Simulation summary

Tb2Fe2CSi2 (C2/m); MACE-MPA-0 (machine-learned potential); cell volume 216.7 Å³; number of formula units Z 2
In3Ga5Sb5As3 (Pmm2); DFT-PBEsol; unit cell volume 455.6 Å³; number of formula units Z 1